When normal spinel MnGa2O4 is calculated with r2SCAN+U, the modulus of elasticity in shear is 69.5 GPa, the E is 185 GPa, the Poisson's coefficient ν is 0.33, the calculated density is 5.68 g/cc, the K is 185 GPa and the Ranganathan–Ostoja-Starzewski anisotropy index is 0.75.
We ran r2SCAN+rVV10 on amorphous Ge18.7Ta9.8Zr1.6Te1.6O68.3 (remark: a learned potential made the glass; this method failed its lab check; its conductivities tend to be low) and found that its thermal conductivity (Allen-Feldman, 100 K) is 0.349 W/m·K, its thermal conductivity (Allen-Feldman, 150 K) is 0.451 W/m·K, its thermal conductivity (Allen-Feldman, 200 K) is 0.519 W/m·K, its thermal conductivity (Allen-Feldman, 250 K) is 0.568 W/m·K, its thermal conductivity (Allen-Feldman, 400 K) is 0.653 W/m·K and its thermal conductivity (Allen-Feldman, 500 K) is 0.683 W/m·K.
We ran r2SCAN meta-GGA on Cu4ScSe4 (space group I-42m) and found that its formation energy per atom is -0.60 eV per atom.
We ran HSE06 hybrid DFT on Ge-site As in antifluorite Ca2Ge and found that its (0/+) charge transition level above the VBM is 1.01 eV and its (0/+) charge transition level below the CBM is 0.02 eV.